* Cu₂MgO₄ [I4₁/a, #88], antisite Cu on the Mg sublattice (Cu(Mg)): r2SCAN with HSE06 band edges structural relaxation energy after a defect of charge 0 captures a hole 0.17 eV, avg. phonon energy (h⁺ capture at q = 0) 43 meV, HR factor S, lower limit (h⁺ capture, charge state 0) 3.9, emission bandwidth at 300 K for hole capture by a center of charge 0 0.24 eV